Computed values

- Pd6GeSb2 in P-62m, reaction: uptake_S: the RPA on a reaction (on r²SCAN's orbitals) energy given off on taking up solid S by the RPA 0.34 eV per S atom